crystal; symmetry; functional; average linear thermal expansion coefficient at 300 K [10⁻⁶/K]; average Grüneisen parameter at 300 K; Cp at 300 K [J/(mol K)]; 298.15 K entropy [J/(mol K)]
Mo6IrPt; Pm-3, No. 200; PBEsol; 6.799; 2.270; 198.08; 281.28